Calculations on Au6ZrMg (C2/m, No. 12) with r2SCAN meta-GGA yield a distance to the convex hull of 32 meV/atom, a cohesive energy E_c of 3.94 eV/atom, a DOS(E_F) of 0.32 per eV per atom, a bare electronic specific heat coefficient γ of 6.08 mJ/(mol K²), a crystal density of 15.11 g/cc and an E_form (SOC) of -0.469 eV/atom. With r2SCAN meta-GGA, we obtain for TiCoPdCu (P4mm) a distance to the convex hull of 61 meV/atom, a cohesive energy E_c of 4.66 eV/atom, a DOS(E_F) of 0.26 per eV per atom, a bare electronic specific heat coefficient γ of 2.48 mJ/(mol K²) and a crystal density of 8.68 g/cc. Calculations on Co3VNb2 (P63/mmc, No. 194) with r2SCAN meta-GGA yield a distance to the convex hull of 15 meV/atom, a cohesive energy E_c of 5.41 eV/atom, a DOS(E_F) of 0.94 per eV per atom, a bare electronic specific heat coefficient γ of 13.26 mJ/(mol K²) and a crystal density of 8.64 g/cc. Calculations on PdNi2Nb2 (P4/mbm, No. 127) with r2SCAN meta-GGA yield a distance to the convex hull of 67 meV/atom, a cohesive energy E_c of 5.48 eV/atom, a DOS(E_F) of 0.97 per eV per atom, a bare electronic specific heat coefficient γ of 11.40 mJ/(mol K²) and a crystal density of 9.44 g/cc. Calculations on Sn2Fe3Ge (P6/mmm, No. 191) with r2SCAN meta-GGA yield a distance to the convex hull of 117 meV/atom, a cohesive energy E_c of 4.00 eV/atom, a DOS(E_F) of 0.45 per eV per atom, a bare electronic specific heat coefficient γ of 6.30 mJ/(mol K²), a crystal density of 7.63 g/cc and an E_form (SOC) of 0.067 eV/atom. Calculations on GaNi2Mg3 (Fd-3m, No. 227) with r2SCAN meta-GGA yield a distance to the convex hull of 0.0 meV/atom, a cohesive energy E_c of 3.18 eV/atom, a DOS(E_F) of 0.42 per eV per atom, a bare electronic specific heat coefficient γ of 5.88 mJ/(mol K²) and a crystal density of 4.65 g/cc. Calculations on Y4Ge2C (Cmce, No. 64) with r2SCAN meta-GGA yield a distance to the convex hull of 31 meV/atom, a cohesive energy E_c of 5.36 eV/atom, a DOS(E_F) of 0.05 per eV per atom, a bare electronic specific heat coefficient γ of 0.91 mJ/(mol K²) and a crystal density of 5.09 g/cc. With r2SCAN meta-GGA, we obtain for ZrHfAs2 (P63mc, No. 186) a distance to the convex hull of 0.0 meV/atom, a cohesive energy E_c of 5.69 eV/atom, a DOS(E_F) of 0.32 per eV per atom, a bare electronic specific heat coefficient γ of 2.96 mJ/(mol K²), a crystal density of 8.65 g/cc and an E_form (SOC) of -1.246 eV/atom.